| Crystal | Functional | Remark | Computed insulator bandgap E_g [eV] |
|---|---|---|---|
| GaN with an a-Ta0.9Nb0.1O2.5 overlayer | dielectric-dependent PBE0 | a learned potential made the glass | 5.450 |
| GaN with an a-La0.6Y0.4O0.91N0.39 overlayer | dielectric-dependent PBE0 | a learned potential made the glass | 3.097 |
| 1L-MoS2 with an a-Ti0.8La0.2O1.9 overlayer | dielectric-dependent PBE0 | a learned potential made the glass; this method failed its lab check | 4.831 |
| GaN with an a-Hf0.8La0.2O1.38N0.35 overlayer | dielectric-dependent PBE0 | a learned potential made the glass | 4.65 |
| 4H-SiC with an a-YO0.91N0.39 overlayer | dielectric-dependent PBE0 | a learned potential made the glass | 3.441 |
| 4H-SiC with an a-HfSiO4 overlayer | dielectric-dependent PBE0 | a learned potential made the glass | 7.56 |
| 1L-WS2 with an a-Hf0.9Al0.1O1.95 overlayer | dielectric-dependent PBE0 | a learned potential made the glass; this method failed its lab check | 6.067 |
| InGaSb2 with an a-La0.6Al0.4O1.5 overlayer | dielectric-dependent PBE0 | a learned potential made the glass; this method failed its lab check | 5.968 |
| amorphous P0.8Mg0.2O2.2 on monolayer MoS2 | dielectric-dependent PBE0 | a learned potential made the glass; this method failed its lab check | 9.172 |
| 4H-SiC with an a-Al0.5Si0.5O1.27N0.32 overlayer | dielectric-dependent PBE0 | a learned potential made the glass | 6.89 |
| Ge with an a-Sc0.8Al0.2O1.5 overlayer | dielectric-dependent PBE0 | a learned potential made the glass; this method failed its lab check | 6.037 |
| GaN with an a-Hf0.7Al0.3O1.35N0.34 overlayer | dielectric-dependent PBE0 | a learned potential made the glass | 4.897 |
| Ge with an a-Si0.6Al0.4O1.8 overlayer | dielectric-dependent PBE0 | a learned potential made the glass; this method failed its lab check | 8.708 |
| amorphous Hf0.8Ba0.2O1.8 on GaN | dielectric-dependent PBE0 | a learned potential made the glass | 6.16 |
| amorphous La0.5Y0.5O1.09N0.27 on 4H-SiC | dielectric-dependent PBE0 | a learned potential made the glass | 3.561 |
| 4H-SiC with an a-YO1.29N0.14 overlayer | dielectric-dependent PBE0 | a learned potential made the glass | 4.306 |